First-principles data

| Compound | Space group | Case | Functional | Remark | Result |
|---|---|---|---|---|---|
| amorphous ZrO₂ | - | Ir_Zr center, mean value for the sites sampled | HSE06 | this method missed its lab check; a learned potential made the glass | vertical (Franck–Condon) -1 → 0 transition level above the VBM 1.39 eV; vertical charge transition level below the CBM, charge -1 to 0 3.82 eV; vertical (Franck–Condon) -2 → -1 transition level above the VBM 2.03 eV; vertical charge transition level below the CBM, charge -2 to -1 3.18 eV; vertical (Franck–Condon) -2 → -3 transition level above the VBM 4.76 eV; vertical charge transition level below the CBM, charge -2 to -3 0.44 eV |
| GaZn₄Y₅ | P4/mmm | - | r2SCAN | - | spectral position of the reflectivity minimum 400 nm; minimum reflectance of the dip 50 % |